Simulation summary

With r²SCAN, we obtain for K2Mo3As4O20 [C2/c] an electrons per atom (filled shells, As 4p) of 1.2, a band centre from the valence band top (filled shells, As 4p) of -4.85 eV, an electrons per atom (filled shells, O 2p) of 4.8 and a band centre from the valence band top (filled shells, O 2p) of -2.27 eV.

Calculations on K2Zn2Mo3O12 [P21/c] with r²SCAN yield an electrons per atom (filled shells, O 2p) of 4.9 and a band centre from the valence band top (filled shells, O 2p) of -2.07 eV.